First-principles data

K2NiF4-type rubidium tetrachlorocadmate was studied in r2SCAN+rVV10 shifted to the HSE06 gap, where its ordinary index n$_o$ at 589 nm (E ⊥ c) equals 1.68 and its n$_c$(589 nm) equals 1.69. KPbTa2O6 (Fm-3m) was studied in MACE-MPA-0 (machine-learned potential), where its volume per atom equals 13 Å³/atom. Within r2SCAN, Y$_5$Ir$_3$ (#193) is found to have an interband part of Im ε(ω) at a photon energy of 0.5 eV of 60, an interband part of Im ε(ω) at a photon energy of 0.75 eV of 48, an interband part of Im ε(ω) at a photon energy of 1 eV of 44, an interband part of Im ε(ω) at a photon energy of 1.25 eV of 39, an interband part of Im ε(ω) at a photon energy of 1.5 eV of 30 and an interband part of Im ε(ω) at a photon energy of 2 eV of 17. Within r2SCAN, antiperovskite Fe$_3$SnC is found to have a Fe-projected spin moment magnitude from a calculation with spin-orbit coupling of 2.20 μ_B. Within r2SCAN, YbMnGe (P-62m) is found to have an ω$_p$ of 0.93 eV, a root-mean-square Fermi velocity of 0.81 ×10⁵ m/s, a ρ$_0$ × λ of 53.8 ×10⁻¹⁶ Ω m², a lowest plasma frequency ω$_p$ of 0.49 eV, a largest intraband plasma frequency of 1.45 eV and a resistivity × MFP along the best axis of 22.3 ×10⁻¹⁶ Ω m². Within r2SCAN with HSE06 band edges, lithium substituting for copper ($\mathrm{Li_{Cu}}$) in enargite-type copper selenophosphate (Wyckoff site 2a, (x, y, z) = (0, 0.15, 0), atomic chemical potentials minimizing the defect formation energy) is found to have a formation energy E$_f$ of the defect with charge 0 for a Fermi level at the top of the valence band of 0.07 eV and a formation energy E$_f$ of the defect with charge -2 for a Fermi level at the top of the valence band of 2.45 eV. YAuAl (#187) was studied in r2SCAN, where its spectral width of the hyperbolic regime equals 0.00 eV and its avg. Im ε$_{inter}$ for λ from 800 to 2500 nm equals 36. Within r2SCAN, Sr$_3$Rh$_2$Cu (#167) is found to have an electronic density of states at the Fermi level N(E$_F$) of 0.61 per eV per atom. The (120) surface of Hf$_4$In$_5$Al (#83) was studied in r2SCAN, where its E$_{vac}$ − E$_F$ equals 4.1 eV. Fr$_3$CuCl$_5$ (#140) was studied in r2SCAN+rVV10, where its Bader volume averaged over Fr sites equals 42.1 Å^3, its Bader volume averaged over Cu sites equals 12.3 Å^3 and its Bader volume averaged over Cl sites equals 33.7 Å^3. AgVTeO6 (P-31c) was studied in r2SCAN, where its principal EFG component V$_{zz}$ at the Ag site equals 0.74 ×10²¹ V/m², its Ag quadrupolar asymmetry parameter η$_Q$ equals 0.00, its principal EFG component V$_{zz}$ at the V site equals 1.46 ×10²¹ V/m², its V quadrupolar asymmetry parameter η$_Q$ equals 0.00, its magnitude of e²qQ/h at the V site equals 1.84 MHz and its highest zero-field quadrupole resonance frequency of the V nuclei equals 0.394 MHz. Nb$_2$AuZn (#11) was studied in r2SCAN, where its density of states at the Fermi energy including spin-orbit interaction equals 0.81 per eV per atom. TaWCo$_6$ (#187) was studied in r2SCAN, where its electronic density of states at the Fermi level N(E$_F$) equals 0.53 per eV per atom. Within r2SCAN+U shifted to the HSE06 gap, K$_2$FeF$_5$ (#62) is found to have a refractive index in the long-wavelength limit of 1.48, a high-frequency dielectric constant of 2.19, an optical constant n at 589 nm of 1.49, a long-wavelength Δn of 0.005, an optical birefringence at 589 nm of 0.005 and an Abbe number of 53. Rb$_2$KBP$_2$ (#15) was studied in r2SCAN+rVV10, where its nearest-neighbour B–P distance equals 1.77 Å, its nearest-neighbour Rb–B distance equals 3.17 Å and its nearest-neighbour K–B distance equals 3.34 Å. Within r2SCAN+rVV10, V3Se4S2 (P-6m2) is found to have a calculated band gap of 0.0 eV. C$_{16}$H$_{13}$BrO$_2$ (#4) was studied in r2SCAN+rVV10, where its energy above the convex hull equals 227 meV/atom, its E$_{coh}$ equals 5.11 eV per atom and its crystal density equals 1.69 g/cm^3. Within r2SCAN+rVV10, corundum-type titanium sesquioxide (#167) is found to have an E$_f$ of -3.2 eV per atom. As measured, it has a formation enthalpy of -1520.8 kJ/mol (298 K). Within PBEsol, dicalcium stannate (#55) is found to have a calculated band gap of 2.9 eV. In experiments on Ca2SnO4 (Pbam), the band gap is 5.05 eV. Sn on Ca's site in CaSnF6 (Fm-3m) (in the growth that favours it most) was studied in r2SCAN with HSE06 band edges (remark: further charges may be stable), where its formation energy E$_f$ of the defect with charge +2 for a Fermi level at the top of the valence band equals -8.26 eV, its formation energy E$_f$ of the defect with charge +1 for a Fermi level at the top of the valence band equals -3.81 eV and its formation energy E$_f$ of the defect with charge 0 for a Fermi level at the top of the valence band equals 0.44 eV. hafnium dioxide (#18) was studied in r2SCAN, where its Hf 5d orbital occupancy per atom equals 1.7, its occupied Hf 5d band centre relative to the VBM equals -3.46 eV, its O 2p orbital occupancy per atom equals 4.9 and its occupied O 2p band centre relative to the VBM equals -2.43 eV. aluminium tantalate (#12) was studied in r2SCAN, where its principal EFG component V$_{zz}$ at the Al site equals -0.85 ×10²¹ V/m², its Al quadrupolar asymmetry parameter η$_Q$ equals 0.44, its magnitude of e²qQ/h at the Al site equals 3.02 MHz, its highest zero-field quadrupole resonance frequency of the Al nuclei equals 0.874 MHz, its principal EFG component V$_{zz}$ at the Ta site equals 5.93 ×10²¹ V/m² and its Ta quadrupolar asymmetry parameter η$_Q$ equals 0.01. Within PBEsol, Zn$_3$Cd$_3$S$_4$Se$_2$ (#1) is found to have a harmonic mean of the directional hole effective masses of 0.280 mₑ. La$_6$As$_2$P$_3$S (#12) was studied in HSE03, where its electronic DOS in a window of about ±0.4 eV centered on the Fermi energy equals 0.193 states/eV per atom.